crystal; space group; system; functional; remark; result
Pm2O3; P-3m1; holes; HSE; -; "Seebeck coefficient at 300 K (doping 1e+18 per cm³) 578 μV/K; Seebeck coefficient at 300 K (doping 1e+19 per cm³) 384 μV/K; Seebeck coefficient at 300 K (doping 1e+20 per cm³) 221 μV/K; Seebeck coefficient at 300 K (doping 1e+21 per cm³) 128 μV/K"
ZnIn2SnSb4; I-42m; holes in the valence band; HSE06 + spin-orbit coupling; -; "Seebeck coefficient at 300 K (doping 1e+18 per cm³) 383 μV/K; Seebeck coefficient at 300 K (doping 1e+19 per cm³) 197 μV/K; Seebeck coefficient at 300 K (doping 1e+20 per cm³) 67 μV/K"
MgCdTe2; P3m1; holes; r2SCAN + spin-orbit coupling; The undoped crystal's own electrons and holes change the coefficient by 10 μV/K or more up to 10¹⁸ per cm³ at 900 K, and the second set's often at heavier doping and lower temperature too. Those values hang on the gap, and on giving electrons and holes the same relaxation time. r2SCAN usually makes a gap too narrow. HSE06 gives these bands a gap of 1.52 eV; "Seebeck coefficient at 300 K (doping 1e+18 per cm³) 561 μV/K; Seebeck coefficient at 300 K (doping 1e+19 per cm³) 364 μV/K; Seebeck coefficient at 300 K (doping 1e+20 per cm³) 175 μV/K; Seebeck coefficient at 300 K (doping 1e+21 per cm³) 42 μV/K"
BaBi2O4; C2/m; holes in the valence band; r2SCAN + spin-orbit coupling; -; "Seebeck coefficient at 300 K (doping 1e+18 per cm³) 676 μV/K; Seebeck coefficient at 300 K (doping 1e+19 per cm³) 478 μV/K; Seebeck coefficient at 300 K (doping 1e+20 per cm³) 286 μV/K; Seebeck coefficient at 300 K (doping 1e+21 per cm³) 119 μV/K"
LiGa; Fd-3m; holes; r2SCAN + spin-orbit coupling; The undoped crystal's own electrons and holes change the coefficient by 10 μV/K or more up to 10²⁰ per cm³ at 300 K, up to 10²⁰ at 600 K and up to 10²⁰ at 900 K, and the second set's often at heavier doping and lower temperature too. Those values, of which some even have their sign reversed, hang on the overlap, and on giving electrons and holes the same relaxation time. r2SCAN can close a real gap. HSE06 gives these bands no gap; "Seebeck coefficient at 300 K (doping 1e+18 per cm³) -10 μV/K; Seebeck coefficient at 300 K (doping 1e+19 per cm³) -9 μV/K; Seebeck coefficient at 300 K (doping 1e+20 per cm³) -2 μV/K; Seebeck coefficient at 300 K (doping 1e+21 per cm³) 12 μV/K"